Simulation summary

1. Mg2ZnO3 (Immm), temperature: 300: r2SCAN κL along c at 300 K (r2SCAN-BTE) 15.81 W/m-K
2. SrSc2Se4 (Pnma), temperature: 300: r2SCAN+rVV10 κL along c at 300 K (r2SCAN-BTE) 2.41 W/m-K
3. Zn2GeS4 (I-4), temperature: 300: r2SCAN κL along c at 300 K (r2SCAN-BTE) 10.23 W/m-K
4. Cs2AgTaTe4 (P-1), temperature: 300: r2SCAN+rVV10 κL along c at 300 K (r2SCAN-BTE) 0.27 W/m-K